Computed values

r²SCAN run on Ti₆N₆TeS₂ (space group P3̄1m) finished: bulk modulus = 163 GPa
r2SCAN+rVV10 run on AuOsBr₆ (space group C2/m) finished: net moment = 0.00 μB per atom